{"compound": "Ba2Au4GaSn3", "space_group": "P-4m2", "method": "r2SCAN meta-GGA", "energy above the convex hull [meV/atom]": 4, "cohesive energy per atom [eV/atom]": 3.67, "electronic DOS g(E_F) [per eV per atom]": 0.44, "unrenormalized Sommerfeld coefficient γ_0 [mJ/(mol K²)]": 10.4, "density [g/cm³]": 9.67, "formation enthalpy with spin-orbit coupling [eV/atom]": -0.643}
{"compound": "BaCa2O3", "space_group": "Pmma", "method": "PET-MAD, harmonic, at constant volume, on a structure that the potential relaxed and DFT didn't", "harmonic phonon heat capacity at 298 K calculated with a machine-learned potential [J/(mol K)]": 130.8}
{"compound": "BaAg2SnSe4", "space_group": "I222", "method": "r2SCAN+rVV10", "molar heat capacity at constant volume at 50 K [J/(mol K)]": 104.0, "molar heat capacity at constant volume at 100 K [J/(mol K)]": 156.8, "molar heat capacity at constant volume at 200 K [J/(mol K)]": 185.6, "molar heat capacity at constant volume at 298 K [J/(mol K)]": 192.8, "molar heat capacity at constant volume at 600 K [J/(mol K)]": 197.6, "molar heat capacity at constant volume at 1000 K [J/(mol K)]": 199.2}
{"compound": "LaIr4B4", "space_group": "P42/n", "method": "r2SCAN meta-GGA", "energy above the convex hull [meV/atom]": 10, "cohesive energy per atom [eV/atom]": 6.99, "electronic DOS g(E_F) [per eV per atom]": 0.25, "unrenormalized Sommerfeld coefficient γ_0 [mJ/(mol K²)]": 5.22, "density [g/cm³]": 13.39, "formation enthalpy with spin-orbit coupling [eV/atom]": -0.624}